{"compound": "ThMn12-type Fe12Y", "space_group": "No. 139", "method": "r2SCAN", "C11 [GPa]": 236, "C12 [GPa]": 80.9, "C13 [GPa]": 98.3, "C33 [GPa]": 234, "C44 [GPa]": 69.7, "C66 [GPa]": 57.6}
{"compound": "Sb2AsSe", "space_group": "No. 8", "method": "r2SCAN+rVV10", "C44 [GPa]": 43.4, "C55 [GPa]": 7.6, "C66 [GPa]": 8.6, "C15 [GPa]": 10.9, "C25 [GPa]": -4.1, "C35 [GPa]": -4.0}
{"compound": "Ga4Fe", "space_group": "No. 229", "method": "r2SCAN", "C11 [GPa]": 160, "C12 [GPa]": 54.1, "C44 [GPa]": 56.9}
{"compound": "Y5PS5", "space_group": "No. 12", "method": "r2SCAN", "C11 [GPa]": 148, "C12 [GPa]": 28.3, "C13 [GPa]": 46.2, "C22 [GPa]": 205, "C23 [GPa]": 28.4, "C33 [GPa]": 158}
{"compound": "Ba2BiInTe5", "space_group": "Cmc21", "method": "r2SCAN+rVV10", "C44 [GPa]": 14.2, "C55 [GPa]": 30.0, "C66 [GPa]": 17.9}
{"compound": "Ga2PdY8", "space_group": "No. 12", "method": "r2SCAN", "C46 [GPa]": 5.0}
{"compound": "TiHfCa2P4", "space_group": "No. 10", "method": "r2SCAN", "C44 [GPa]": 72.2, "C55 [GPa]": 71.6, "C66 [GPa]": 58.9, "C15 [GPa]": -22.4, "C25 [GPa]": 22.9, "C35 [GPa]": 0.1}
{"compound": "C22H24CuN4O4", "space_group": "No. 2", "method": "r2SCAN+rVV10", "C44 [GPa]": 6.9, "C55 [GPa]": 12.4, "C66 [GPa]": 11.3, "C14 [GPa]": 4.2, "C15 [GPa]": 4.2, "C16 [GPa]": -7.2}
{"compound": "Ga4La3Ge2", "space_group": "No. 12", "method": "r2SCAN", "C11 [GPa]": 130, "C12 [GPa]": 52.5, "C13 [GPa]": 19.1, "C22 [GPa]": 164, "C23 [GPa]": 23.0, "C33 [GPa]": 172}
{"compound": "Y5SiSe4", "space_group": "I4/m", "method": "r2SCAN", "C16 [GPa]": 21.4}
{"compound": "Ir3NiSc2Si4", "space_group": "No. 115", "method": "r2SCAN", "C11 [GPa]": 232, "C12 [GPa]": 138, "C13 [GPa]": 173, "C33 [GPa]": 289, "C44 [GPa]": 66.4, "C66 [GPa]": 74.3}
{"compound": "PdGeS3", "space_group": "No. 12", "method": "r2SCAN+rVV10", "C46 [GPa]": 1.6}
{"compound": "Mg2Ho", "space_group": "No. 194", "method": "r2SCAN", "C11 [GPa]": 83.6, "C12 [GPa]": 30.6, "C13 [GPa]": 22.5, "C33 [GPa]": 92.7, "C44 [GPa]": 22.5}
{"compound": "InPt3B", "space_group": "No. 166", "method": "r2SCAN", "C11 [GPa]": 342, "C12 [GPa]": 145, "C13 [GPa]": 100, "C33 [GPa]": 119, "C44 [GPa]": 16.9, "C14 [GPa]": 1.7}
{"compound": "Al2K3As3", "space_group": "No. 11", "method": "r2SCAN+rVV10", "C44 [GPa]": 7.3, "C55 [GPa]": 16.9, "C66 [GPa]": 5.8, "C15 [GPa]": -7.4, "C25 [GPa]": 3.6, "C35 [GPa]": 5.7}
{"compound": "IrTaSe4", "space_group": "No. 31", "method": "r2SCAN+rVV10", "C11 [GPa]": 167, "C12 [GPa]": 38.3, "C13 [GPa]": 17.8, "C22 [GPa]": 153, "C23 [GPa]": 14.2, "C33 [GPa]": 39.8}
{"compound": "Nb2TaAs", "space_group": "No. 82", "method": "r2SCAN", "C16 [GPa]": 5.6}
{"compound": "RuAuF6", "space_group": "No. 148", "method": "r2SCAN", "remark": "elastically unstable", "C15 [GPa]": 0.5}
{"compound": "Al2GeTe", "space_group": "No. 122", "method": "r2SCAN+rVV10 and r2SCAN", "C11 [GPa]": 86.3, "C12 [GPa]": 43.0, "C13 [GPa]": 42.3, "C33 [GPa]": 89.9, "C44 [GPa]": 41.5, "C66 [GPa]": 42.1}
{"compound": "AuAc3O6", "space_group": "No. 10", "method": "r2SCAN", "C11 [GPa]": 182, "C12 [GPa]": 88.6, "C13 [GPa]": 89.8, "C22 [GPa]": 248, "C23 [GPa]": 58.3, "C33 [GPa]": 160}
{"compound": "RhLa6O12", "space_group": "No. 148", "method": "r2SCAN", "C11 [GPa]": 197, "C12 [GPa]": 103, "C13 [GPa]": 86.8, "C33 [GPa]": 201, "C44 [GPa]": 51.6, "C14 [GPa]": 0.5}
{"compound": "ZnPt3Sr4", "space_group": "No. 25", "method": "r2SCAN", "C44 [GPa]": 23.5, "C55 [GPa]": 22.2, "C66 [GPa]": 27.2}
{"compound": "AlSiTe", "space_group": "No. 166", "method": "r2SCAN+rVV10", "C11 [GPa]": 104, "C12 [GPa]": 26.9, "C13 [GPa]": 10.7, "C33 [GPa]": 40.5, "C44 [GPa]": 12.1, "C14 [GPa]": -1.3}
{"compound": "CoZrP", "space_group": "No. 62", "method": "r2SCAN", "C11 [GPa]": 359, "C12 [GPa]": 137, "C13 [GPa]": 121, "C22 [GPa]": 356, "C23 [GPa]": 145, "C33 [GPa]": 330}